First-principles data

Q: What does r2SCAN with spin–orbit coupling give for Ag2SrBaS2F2 in P4mm, no. 99?
A: The undoped electrical conductivity over relaxation time at 900 K is 0.00014 ×10¹⁸ per Ω m s.

Q: What does HSE06 with spin–orbit coupling give for CdHgSe2 in Cm, no. 8?
A: The conductivity-to-relaxation-time ratio (undoped, most conductive direction, 300 K) is 3.7e-05 ×10¹⁸ per Ω m s, the conductivity-to-relaxation-time ratio (undoped, most conductive direction, 600 K) is 0.019 ×10¹⁸ per Ω m s, the conductivity-to-relaxation-time ratio (undoped, most conductive direction, 900 K) is 0.20 ×10¹⁸ per Ω m s, the relaxation-time-normalized conductivity at 300 K (undoped, second-highest principal value) is 3.5e-05 ×10¹⁸ per Ω m s, the relaxation-time-normalized conductivity at 600 K (undoped, second-highest principal value) is 0.019 ×10¹⁸ per Ω m s and the relaxation-time-normalized conductivity at 900 K (undoped, second-highest principal value) is 0.19 ×10¹⁸ per Ω m s.

Task: estimate the HSE06 with spin–orbit coupling result for ZrAg2BaS4 in I222, no. 23.
Answer: intrinsic electrical conductivity in the a direction divided by the relaxation time at 900 K 0.00029 ×10¹⁸ per Ω m s, conductivity-to-relaxation-time ratio (undoped, b direction, 900 K) 0.00022 ×10¹⁸ per Ω m s and intrinsic σ/τ along c at 900 K 0.00034 ×10¹⁸ per Ω m s

Q: What does r2SCAN with spin–orbit coupling give for PdBaS2 in Cmcm, no. 63 (remark: The undoped crystal's own electrons and holes change the coefficient by 10 μV/K or more up to 10¹⁸ per cm³ at 300 K, up to 10¹⁹ at 600 K and up to 10²⁰ at 900 K, and the second set's often at heavier doping and lower temperature too. Those values, of which some even have their sign reversed, hang on the gap, and on giving electrons and holes the same relaxation time. r2SCAN usually makes a gap too narrow. HSE06 gives these bands a gap of 1.19 eV)?
A: The undoped electrical conductivity over relaxation time at 300 K is 0.0064 ×10¹⁸ per Ω m s, the undoped electrical conductivity over relaxation time at 600 K is 0.37 ×10¹⁸ per Ω m s and the undoped electrical conductivity over relaxation time at 900 K is 1.9 ×10¹⁸ per Ω m s.

Task: estimate the r2SCAN with spin–orbit coupling result for Cu2TeSe3 in Cc, no. 9 (remark: The undoped crystal's own electrons and holes change the coefficient by 10 μV/K or more up to 10¹⁹ per cm³ at 600 K and up to 10²⁰ at 900 K, and the second set's often at heavier doping and lower temperature too. Those values hang on the gap, and on giving electrons and holes the same relaxation time. r2SCAN usually makes a gap too narrow. HSE06 gives these bands a gap of 0.97 eV).
Answer: undoped σ/τ along the least conducting axis at 300 K 0.00026 ×10¹⁸ per Ω m s, undoped σ/τ along the least conducting axis at 600 K 0.052 ×10¹⁸ per Ω m s and undoped σ/τ along the least conducting axis at 900 K 0.42 ×10¹⁸ per Ω m s

Task: estimate the r2SCAN with spin–orbit coupling result for ε-HfH2 in I4/mmm (remark: The undoped crystal's own electrons and holes change the coefficient by 10 μV/K or more up to 10²¹ per cm³ at 300 K, up to 10²¹ at 600 K and up to 10²¹ at 900 K, and the second set's often at heavier doping and lower temperature too. Those values, of which some even have their sign reversed, hang on the overlap, and on giving electrons and holes the same relaxation time. r2SCAN can close a real gap. HSE06 gives these bands no gap).
Answer: undoped electrical conductivity over relaxation time at 300 K 250 ×10¹⁸ per Ω m s, undoped electrical conductivity over relaxation time at 600 K 260 ×10¹⁸ per Ω m s and undoped electrical conductivity over relaxation time at 900 K 260 ×10¹⁸ per Ω m s

Q: What does HSE06 with spin–orbit coupling give for cubic Na3Sb?
A: The undoped electrical conductivity over relaxation time at 600 K is 0.00050 ×10¹⁸ per Ω m s and the undoped electrical conductivity over relaxation time at 900 K is 0.023 ×10¹⁸ per Ω m s.

Q: What does r2SCAN with spin–orbit coupling give for wurtzite InSb in P63mc, no. 186 (remark: The undoped crystal's own electrons and holes change the coefficient by 10 μV/K or more up to 10¹⁹ per cm³ at 300 K, up to 10¹⁹ at 600 K and up to 10¹⁹ at 900 K, and the second set's often at heavier doping and lower temperature too. Those values, of which some even have their sign reversed, hang on the gap, and on giving electrons and holes the same relaxation time. r2SCAN can close a real gap. HSE06 gives these bands a gap of 0.12 eV)?
A: The intrinsic electrical conductivity in the a direction divided by the relaxation time at 300 K is 0.34 ×10¹⁸ per Ω m s, the intrinsic electrical conductivity in the a direction divided by the relaxation time at 600 K is 0.92 ×10¹⁸ per Ω m s, the intrinsic electrical conductivity in the a direction divided by the relaxation time at 900 K is 1.8 ×10¹⁸ per Ω m s, the intrinsic σ/τ along c at 300 K is 0.25 ×10¹⁸ per Ω m s, the intrinsic σ/τ along c at 600 K is 0.82 ×10¹⁸ per Ω m s and the intrinsic σ/τ along c at 900 K is 1.5 ×10¹⁸ per Ω m s.